Computed values

Task: estimate the r2SCAN result for TiNbN2 (space group P6_3/mmc) (remark: the magnetic order is undecided).
Answer: magnetization M 0.00 μB per atom

Task: estimate the r²SCAN+rVV10 result for LiAgCl2 (space group Fd-3m).
Answer: magnetization M 0.00 μB per atom

Task: estimate the r2SCAN result for double perovskite strontium nickel molybdate (space group I4/m).
Answer: magnetization M 0.00 μB per atom

Task: estimate the r²SCAN+rVV10 result for KBeAlTe3 (space group C2/c).
Answer: magnetization M 0.00 μB per atom